{"formula": "interstitial Na at the Si0.75Ge0.25/Si(001) interface", "case": "1.69×10¹⁴ per cm²", "xc": "HSE06", "remark": "the alloy is an ordered stand-in", "energy of an interstitial in Si away from the interface, relative to the main interface site [eV]": 0.16, "ΔE (interface interstitial minus main interface site) [eV]": 0.00, "energy change on moving from the main interface site to an interstitial site in the interior of Si0.75Ge0.25 [eV]": -0.02}
{"formula": "HfPtSe3Te", "sg": "Cm, no. 8", "case": "at 1.5 GPa", "xc": "LDA", "average DOS within approximately ±0.2 eV of the Fermi level [states/eV per atom]": 0.258}